We ran r2SCAN+rVV10 on monoclinic Y2CdCl8 (C2/m) and found that its calculated Eg^dir is 4.30 eV.
When triclinic C9H12N2O6 (P1) is calculated with HSE06 hybrid DFT, the calculated Eg^dir is 4.34 eV and the calculated Eg^SOC is 4.33 eV.
When trigonal NaLiNpF6 (P-31c) is calculated with HSE06 hybrid DFT, the calculated Eg^dir is 4.21 eV.
When rhombohedral ZnIn4P4S (R3m) is calculated with r2SCAN+rVV10, the calculated Eg^dir is 0.98 eV.
We ran HSE06 hybrid DFT on monoclinic Ba4IrO7 (Pc) and found that its calculated Eg^dir is 2.01 eV.
When monoclinic TlCu2O4 (C2/c) is calculated with HSE06 hybrid DFT, the calculated Eg^dir is 1.78 eV and the calculated Eg^SOC is 1.59 eV.
We ran HSE06 hybrid DFT on cubic NaRaTiNbO6 (F-43m) and found that its calculated Eg^dir is 3.02 eV, its calculated Eg^SOC is 2.99 eV and its calculated minimum vertical band gap in the presence of SOC is 2.99 eV.
We ran HSE06 hybrid DFT on rhombohedral Cs2LiAg3F12 (R-3) and found that its calculated Eg^dir is 3.66 eV and its calculated Eg^SOC is 3.61 eV.
When monoclinic ZnBeSe2 (Cm) is calculated with r2SCAN meta-GGA, the calculated Eg^dir is 3.02 eV.
We ran HSE06 hybrid DFT on trigonal Li2UAt6 (P-31m) and found that its calculated Eg^dir is 2.19 eV.
We ran HSE06 hybrid DFT on orthorhombic Sr2ZnRuO5 (Cmc21) and found that its calculated Eg^dir is 2.53 eV.
When orthorhombic BaGe2O5 (Cmce) is calculated with HSE06 hybrid DFT, the calculated Eg^dir is 3.96 eV, the calculated Eg^SOC is 3.96 eV, the crystal density is 6.12 g/cm^3 and the E_compound − E_competing phases is 59 meV atom⁻¹.